Calculated properties

formula, space group, system, method, remark, result
CrI2Br, C2/m, -, r²SCAN+U+rVV10, -, net spin moment 0.75 μB/atom
Pd₉Sn₂Bi, P4/mmm, "Pb on the Sn site (Pb_{Sn}), substitution level 1/4", BEEF-vdW, -, "near-Fermi-level density of states (DOS, window half-width ≈ 0.4 eV) 0.374 states/eV per atom"
Ba2LaAg5S6, C2/m, "Ag on Ba's site, in the growth that favours it most", r²SCAN with HSE06 band edges, -, formation energy at the VBM for charge state +1 1.45 eV; formation energy at the VBM for charge state 0 1.44 eV; formation energy at the VBM for charge state -1 1.51 eV; formation energy at the VBM for charge state -2 4.25 eV; formation energy at the VBM for charge state -3 6.99 eV
SiN₂, I-4m2, -, r²SCAN, -, density 3.26 g/cm³; formation energy ΔE_cp relative to the most competing phases 811 meV/atom
BaBi₂O₆, P-31m, O interstitial (Oᵢ), HSE06, -, (0/+1) level relative to the valence band maximum 1.80 eV; donor ionization energy (0/+1) 1.02 eV
Ti₄NiAu, P4/mmm, -, r²SCAN, -, "near-Fermi-level density of states (DOS, window half-width ≈ 0.2 eV) 0.651 states/eV per atom"
In₂USnCl₈, P-1, -, HSE06, -, calculated minimum direct energy gap 2.41 eV
VFeRhPt, Pmmm, uniaxially strained by +1% along [001], r²SCAN+rVV10, doubtful, "near-Fermi-level density of states (DOS, window half-width ≈ 0.2 eV) 0.504 states/eV per atom; average electron speed at the Fermi level 3.922 10⁵ m/s; spin polarization near the Fermi level -75.69 %; maximum local spin moment 3.159 μB"
La₂FeNi₃As₄, P-4m2, -, r²SCAN, -, enthalpy of formation -0.86 eV/atom
Ba₂GaTaO₆, R-3m, -, r²SCAN, -, average Bader volume of Ba 21.9 Å3; average Bader volume of Ga 7.2 Å3; average Bader volume of Ta 8.8 Å3; average Bader volume of O 13.1 Å3
Y₆RhZn₅, Cmmm, -, r²SCAN, -, ħω_p 3.29 eV; RMS Fermi velocity 3.77 ×10⁵ m/s; interconnect figure of merit ρλ 18.0 ×10⁻¹⁶ Ω m²; lowest plasma frequency ω_p 2.92 eV; maximum plasma energy ħω_p 3.85 eV; product of bulk resistivity and mean free path (ρ_0λ) along the optimal axis 13.7 ×10⁻¹⁶ Ω m²
MgMo₃Co₄Ge₄, I-42m, -, HSE06, -, calculated band gap 0.70 eV
Mg₃ZnS₄, P-43m, "H interstitial defect (Hᵢ), Δμ at the growth limit of lowest defect ΔH_f", r²SCAN with HSE06 band edges, -, formation energy at the VBM for charge state +1 -0.33 eV; formation energy at the VBM for charge state 0 2.84 eV; formation energy at the VBM for charge state -1 4.59 eV
Nb5Ge3, I4/mcm, -, r²SCAN, "metallic, and in good metals electrons carry most of the heat", κ_el at 300 K from the Wiedemann–Franz relation 21 W/m·K; bulk/shear modulus ratio 1.71; speed of longitudinal sound waves 6.39 km/s; shear wave velocity 3.67 km/s; mean sound speed 4.07 km/s; θ_D 474 K; lower limit of lattice thermal conductivity 1.2 W/m·K
NbPb₂CGe₂, I-4m2, -, HSE06, -, mean atomic volume 23.3 Å3/atom
Ta₂Pt, I4/mmm, -, HSE12s, -, lowest zone-center optical phonon frequency (negative if imaginary) 103.0 cm^-1
Sc2AgGa3, Pmm2, at 4 GPa, r²SCAN, doubtful: two programs disagree under PBEsol, shortest Ga–neighbor distance in the first coordination shell 2.484 Å; longest Ga–X distance (X = first-shell neighbor) 2.526 Å
C₈H₈N₂O₄S₂, P2₁/c, -, r²SCAN+rVV10, -, "hole mass m_h at 15 degrees from [101] 8.0 m0; hole mass m_h at 9 degrees from [10−1] 12 m0; b-axis hole mass m_h,b 19 m0"
AgCrGeSe₃, Cmcm, -, r²SCAN, -, pressure derivative of the band gap -11.7 meV/GPa; calculated ∂E_g/∂(ln V) 0.47 eV; calculated slope of the minimum direct gap vs. ln(V/V_0) -0.83 eV; log-log slope of magnetic moment versus volume 0.22; bulk modulus (K) 40.6 GPa
SrPdZnGa₂, I-4m2, -, r²SCAN, -, 11 component of the elastic stiffness tensor in Voigt notation 114 GPa; 13 component of the elastic stiffness tensor in Voigt notation 64.1 GPa; 33 component of the elastic stiffness tensor in Voigt notation 83.5 GPa; 66 component of the elastic stiffness tensor in Voigt notation 17.2 GPa
zinc-blende SnGe, -, -, r²SCAN, -, volume-normalised absorption cross-section of a small spherical particle in water over 400–700 nm 8.7 μm²/μm³; volume-normalised absorption cross-section of a small spherical particle in water over 700–1350 nm 2.2 μm²/μm³
BaCuAl, Pnma, -, r²SCAN, -, Cu NQCC (absolute value) 27.5 MHz; frequency of the uppermost Cu NQR line 14.4 MHz; V_zz at the Al nucleus -2.38 ×10²¹ V/m²; electric field gradient asymmetry η at the aluminum nucleus 0.50; Al NQCC (absolute value) 8.43 MHz; frequency of the uppermost Al NQR line 2.42 MHz
Zn₂GaTe₄, I-42m, -, r²SCAN+rVV10, -, mean atomic volume 29.2 Å3/atom
Li₃NiCoMnO₆, C2, -, AM05, -, calculated band gap 0.77 eV
Li₃YAc₂Se₆, C2/m, -, r²SCAN+rVV10, -, formation energy relative to the convex hull 26 meV/atom; cohesion energy 4.73 eV/atom; density 5.75 g/cm³; ΔE_f with SOC -1.974 eV/atom
MnP-type molybdenum monoarsenide, -, -, r²SCAN, -, density 8.72 g/cm³; formation energy ΔE_cp relative to the most competing phases 44 meV/atom; cohesion energy 4.52 eV/atom; D(E_F) 0.51 per eV per atom
gallium monophosphide, F-43m, "Sn diffusing interstitially, zinc-blende, q = 0", HSE06, -, three-dimensional migration energy 1.09 eV
Li₂HgO₂, I4/mmm, -, r²SCAN, -, formation energy relative to the convex hull 121 meV/atom; cohesion energy 3.22 eV/atom; density 7.09 g/cm³; ΔE_f with SOC -1.372 eV/atom
Hf₃NiIr₂ZnAl₂, Amm2, -, r²SCAN, -, Hf 5d partial density of states at the Fermi level per eV per Hf atom 0.64; Ni 3d partial density of states at the Fermi level per eV per Ni atom 0.43; Ir 5d partial density of states at the Fermi level per eV per Ir atom 0.41; Zn 3d partial density of states at the Fermi level per eV per Zn atom 0.011; Al 3p partial density of states at the Fermi level per eV per Al atom 0.43
Y₂Mg₃Ag₂, C2/m, -, r²SCAN, -, ħω_p 4.45 eV; RMS Fermi velocity 5.06 ×10⁵ m/s; interconnect figure of merit ρλ 13.7 ×10⁻¹⁶ Ω m²; lowest plasma frequency ω_p 3.95 eV; maximum plasma energy ħω_p 5.00 eV; product of bulk resistivity and mean free path (ρ_0λ) along the optimal axis 11.3 ×10⁻¹⁶ Ω m²
Sc₄AuCd₃, P4/mmm, -, r²SCAN, -, density 7.00 g/cm³; formation energy ΔE_cp relative to the most competing phases 11 meV/atom; cohesion energy 3.30 eV/atom; D(E_F) 0.75 per eV per atom
Sc₄Ir₇Ge₆, Im-3m, -, r²SCAN, -, bulk modulus 193 GPa